DFT results

the cobalt manganese iron oxide CoMnFeO4 in C2/c was studied in PBE+U, where its unit cell volume equals 310.8 Å³, its number of atoms in the cell equals 28 and its volume per atom equals 11.10 Å³.

Within MACE-MPA-0 (machine-learned potential), Co3NiSiPb in P3m1 is found to have a unit cell volume (Z = 1) of 80.43 Å³ and a volume per atom of 13.41 Å³.

Sr2SiSe5 in Cm was studied in PBEsol, where its unit cell volume equals 436.5 Å³ and its number of atoms in the cell equals 16.

Al4P3As in Cm was studied in PBEsol, where its unit cell volume equals 336.4 Å³ and its number of formula units Z equals 2.

Within r²SCAN+rVV10, cryolite (Na3AlF6) is found to have a unit cell volume (Z = 2) of 225.0 Å³.

the magnesium bismuth oxide MgBi2O6 in P-31m was studied in MS-PBEl, where its unit cell volume (9 atoms) equals 120.4 Å³.

Within r2SCAN, HfSiGe2O8 in C2/m is found to have a unit cell volume (Z = 2) of 231.3 Å³.

Within r²SCAN+rVV10, Ac4BiSb3O4 in Pm is found to have a unit cell volume of 310.0 Å³ and a number of formula units Z of 1.

Within r2SCAN, Nb18P3O50 in P1 is found to have a unit cell volume (Z = 1) of 966.3 Å³ and a volume per atom of 13.61 Å³.

Within PBEsol, the lithium silver fluoride Li2AgF3 in Immm is found to have a unit cell volume of 129.2 Å³ and a number of formula units Z of 2.

Within WC, BaAgSn in P-6m2 is found to have a unit cell volume (Z = 1) of 88.79 Å³.

the hafnium tantalum carbide HfTaC in R-3m was studied in r2SCAN, where its unit cell volume (hexagonal axes) equals 268.7 Å³ and its number of formula units Z equals 6.